Q: What does DFT-PBEsol give for Al2CO (aluminum monoxycarbide) [I-42d]?
A: The wavenumber of the lowest-lying optical phonon at the Brillouin zone centre (negative if imaginary) is 265.2 1/cm, the mean high-frequency relative permittivity is 5.721, the orientation-averaged linear thermal expansion coefficient α_L(300 K) is 5.041 ×10⁻⁶ K⁻¹, the Grüneisen parameter at 300 K is 0.970, the isobaric heat capacity at 300 K is 67.44 J/(mol K) and the S(298.15 K) is 52.16 J/(mol K).

Q: What does PET-OMAD-S (machine-learned potential) give for Ag2 Ca1 Se2 [P-3m1]?
A: The wavenumber of the lowest-lying optical phonon at the Brillouin zone centre (negative if imaginary) is 61.16 1/cm, the orientation-averaged linear thermal expansion coefficient α_L(300 K) is 19.09 ×10⁻⁶ K⁻¹, the α_⊥c(300 K) is 18.22 ×10⁻⁶ K⁻¹, the linear thermal expansion coefficient parallel to the c axis at 300 K is 20.83 ×10⁻⁶ K⁻¹, the Grüneisen parameter at 300 K is 1.784 and the isobaric heat capacity at 300 K is 124.95 J/(mol K).

Q: What does PET-OMAD-S (machine-learned potential) give for ZrNiCuAl [F-43m]?
A: The wavenumber of the lowest-lying optical phonon at the Brillouin zone centre (negative if imaginary) is 114.4 1/cm, the orientation-averaged linear thermal expansion coefficient α_L(300 K) is 12.96 ×10⁻⁶ K⁻¹, the Grüneisen parameter at 300 K is 1.993, the isobaric heat capacity at 300 K is 95.56 J/(mol K) and the S(298.15 K) is 134.48 J/(mol K).

Task: estimate the DFT-PBEsol result for Cd2 Mg1 O3 [P-3m1].
Answer: wavenumber of the lowest-lying optical phonon at the Brillouin zone centre (negative if imaginary) 94.21 1/cm, orientation-averaged linear thermal expansion coefficient α_L(300 K) 12.29 ×10⁻⁶ K⁻¹, α_⊥c(300 K) 12.79 ×10⁻⁶ K⁻¹, linear thermal expansion coefficient parallel to the c axis at 300 K 11.29 ×10⁻⁶ K⁻¹, Grüneisen parameter at 300 K 1.805 and isobaric heat capacity at 300 K 131.10 J/(mol K)

Task: estimate the PET-OMAD-S (machine-learned potential) result for Al1 Cd1 P1 Se1 [R3m].
Answer: wavenumber of the lowest-lying optical phonon at the Brillouin zone centre (negative if imaginary) 61.53 1/cm, orientation-averaged linear thermal expansion coefficient α_L(300 K) 4.285 ×10⁻⁶ K⁻¹, α_⊥c(300 K) 3.332 ×10⁻⁶ K⁻¹, linear thermal expansion coefficient parallel to the c axis at 300 K 6.191 ×10⁻⁶ K⁻¹, Grüneisen parameter at 300 K 0.536 and isobaric heat capacity at 300 K 90.32 J/(mol K)

Task: estimate the DFT-PBEsol result for Sc2Te3 (scandium(III) telluride) [R-3c].
Answer: wavenumber of the lowest-lying optical phonon at the Brillouin zone centre (negative if imaginary) 54.72 1/cm, orientation-averaged linear thermal expansion coefficient α_L(300 K) 10.40 ×10⁻⁶ K⁻¹, Grüneisen parameter at 300 K 1.180, isobaric heat capacity at 300 K 121.15 J/(mol K) and S(298.15 K) 202.60 J/(mol K)

Q: What does PET-OMAD-S (machine-learned potential) give for As1 Cd1 P1 [I212121]?
A: The wavenumber of the lowest-lying optical phonon at the Brillouin zone centre (negative if imaginary) is 54.98 1/cm, the orientation-averaged linear thermal expansion coefficient α_L(300 K) is 8.790 ×10⁻⁶ K⁻¹, the Grüneisen parameter at 300 K is 0.686, the isobaric heat capacity at 300 K is 69.48 J/(mol K) and the S(298.15 K) is 106.68 J/(mol K).

Task: estimate the DFT-PBEsol result for Bi1 Ca1 Pd1 [F-43m].
Answer: wavenumber of the lowest-lying optical phonon at the Brillouin zone centre (negative if imaginary) 102.0 1/cm, orientation-averaged linear thermal expansion coefficient α_L(300 K) 15.77 ×10⁻⁶ K⁻¹, Grüneisen parameter at 300 K 1.883, isobaric heat capacity at 300 K 75.96 J/(mol K) and S(298.15 K) 129.60 J/(mol K)